DFT results

* (100) tetragonal B₂₄CMg₂ surface (P-4n2, No. 118), top layer 2 B, then 2 B and B, from the bulk band edges: r2SCAN meta-GGA CBM depth below vacuum 3.03 eV
* anatase (O₂Ti), (N_{O}–F_{O}) defect complex: r2SCAN meta-GGA metastable trap level Et − Ev (+5/+4) 1.57 eV, metastable trap level Et − Ev (+4/+3) 1.11 eV, metastable trap level Et − Ev (+3/+2) 1.63 eV, metastable trap level Et − Ev (+2/+1) 0.89 eV, metastable trap level Et − Ev (+1/0) 1.00 eV
* tetragonal V-Ru-Ag compound VRuAg₂ (P4/nmm, No. 129): r2SCAN meta-GGA free-carrier plasma frequency 5.00 eV, rms electron group velocity at EF 5.50 ×10⁵ m/s, product of resistivity and mean free path 11.8 ×10⁻¹⁶ Ω m², minimum plasma frequency 3.18 eV, maximum Drude plasma frequency 5.70 eV, electrical resistivity times electron mean free path (ρ·λ) for transport along the best axis 9.41 ×10⁻¹⁶ Ω m²
* tetragonal Au₂ZnSnS₄ (gold zinc tin sulfide) (I-42m, No. 121), constrained to the Ag₂ZnSnS₄ lattice: AK13 theoretical Eg 0.29 eV
* Pd (R-3m): r2SCAN meta-GGA compression modulus 184 GPa [observed: Pd (cubic, Fm-3m): bulk modulus 193.06 GPa (298 K)]
* Rh2CoAl4 (P4/mmm), neutral Co-on-Rh antisite (site 2 of 2), 28-atom cell, from the pure elements: optB86b-vdW (remark: doubtful: it includes the strain energy of another functional's geometry) defect formation energy 0.89 eV
* KCdAs (P4/nmm): r²SCAN+rVV10 me* (DOS) 0.11 m_0, effective conduction band density of states (300 K) 9.2e+17 cm⁻³, splitting between the lowest and second-lowest conduction bands 0.26 eV, hole effective mass 0.51 m_0, m*_DOS,h 2.9 m_0, effective valence band density of states (300 K) 1.2e+20 cm⁻³
* hexagonal La₃CoIn₃Ge₂ (lanthanum cobalt indium germanide) (P-62m, No. 189): r2SCAN meta-GGA compression modulus 69 GPa